DFT results

Sr2Pt3Al5 (space group Ibam, #72) | r2SCAN | mean net atomic charge of Sr from Bader analysis: 1.35 e | mean net atomic charge of Pt from Bader analysis: -2.97 e | mean net atomic charge of Al from Bader analysis: 1.24 e
type-I clathrate Ba4Si23 | r2SCAN | mean net atomic charge of Ba from Bader analysis: 1.25 e | mean net atomic charge of Si from Bader analysis: -0.22 e
La2Pt2Cu (space group C2/m, #12) | r2SCAN | mean net atomic charge of La from Bader analysis: 1.55 e | mean net atomic charge of Pt from Bader analysis: -1.42 e | mean net atomic charge of Cu from Bader analysis: -0.26 e
La8CoIn3 (space group P6_3mc, #186) | r2SCAN | mean net atomic charge of La from Bader analysis: 0.90 e | mean net atomic charge of Co from Bader analysis: -1.83 e | mean net atomic charge of In from Bader analysis: -1.80 e